Calculated properties

We ran r2SCAN on orthorhombic LaHf2CoIr [#63] and found that its D(E) averaged from about 0.2 eV below to about 0.2 eV above EF is 0.790 states/eV per atom.